Calculated properties

When TiNbO4 in Pc is calculated with r²SCAN+U, the volume of the conventional unit cell (12 atoms) is 135.8 Å³ and the volume per atom is 11.32 Å³.
When NaNiH3 in Pm-3m is calculated with r²SCAN, the unit cell volume (Z = 1) is 39.00 Å³.